Computed values

LiPaCS (R-3m) | r2SCAN shifted to the HSE06 gap | calculated onset above band gap: 0.60 eV | onset of direct absorption at 10 per μm: 1.80 eV | direct absorption at 589 nm: 14 per μm | efficiency of an ideal solar cell 0.5 μm thick by direct absorption: 19.7 %
Nd2NCl2F (Ibam) | DFT-r2SCAN | mean electron mass: 0.63 electron masses